DFT results

Q: What does r2SCAN+U give for nickel titanium trioxide (P1)?
A: The electron effective mass at 7° from the normal to the bc plane is 7.6 m_0, the me* at 12° from b is 13 m_0 and the electron mass 7° off the c-axis is 23 m_0.

Task: estimate the DFT-r2SCAN result for CdSiN2 (Pna21).
Answer: electron effective mass along the b axis 0.30 m_0, electron effective mass along the c axis 0.33 m_0 and effective mass of electrons along the crystallographic a axis 0.39 m_0

Q: What does r2SCAN+rVV10 give for K2SrMgBr6 (P21/c)?
A: The electron effective mass along the b axis is 0.33 m_0, the electron effective mass at 26° from the normal to the bc plane is 0.35 m_0 and the electron effective mass at 7° from [10−1] is 0.36 m_0.

Task: estimate the r2SCAN+rVV10 result for KLaGeSe4 (P21).
Answer: electron effective mass along the b axis 0.46 m_0, electron mass 8° off the a-axis 1.4 m_0 and me* (8° from c*) 7.0 m_0

Task: estimate the DFT-r2SCAN result for Rb4BeO3 (P-1).
Answer: electron effective mass at 8° from [110] 0.43 m_0, electron effective mass at 20° from [1−10] 0.47 m_0 and electron effective mass at 20° from [1−11] 0.51 m_0

Q: What does r2SCAN+rVV10 give for C11H15NO2 (P21)?
A: The effective mass of electrons along the crystallographic a axis is 2.4 m_0 and the electron effective mass along the b axis is 3.7 m_0.

Q: What does r2SCAN+rVV10 give for ScSb3S6 (P21/m)?
A: The electron mass 15° off the c-axis is 0.40 m_0, the electron effective mass along the b axis is 0.68 m_0 and the electron effective mass at 15° from the normal to the bc plane is 2.2 m_0.

Task: estimate the r2SCAN+U result for CsCeCr2O8 (C2/m).
Answer: electron effective mass along the b axis 2.0 m_0, electron effective mass at 2° from the normal to the bc plane 2.3 m_0 and electron mass 2° off the c-axis 8.6 m_0

Task: estimate the r2SCAN+rVV10 result for Ba2CuNpS5 (Cmc21).
Answer: effective mass of electrons along the crystallographic a axis 2.4 m_0 and electron effective mass along the c axis 19 m_0

Q: What does r2SCAN+U+rVV10 give for KTlVCl4 (I4mm)?
A: The electron mass m* in the basal (ab) plane is 0.92 m_0.

Task: estimate the DFT-r2SCAN result for BaYb6Si7O24 (P21/m).
Answer: electron effective mass along the c axis 40 m_0

Task: estimate the r2SCAN+U result for Ba6Co5O15 (P1).
Answer: electron effective mass at 3° from [110] 45 m_0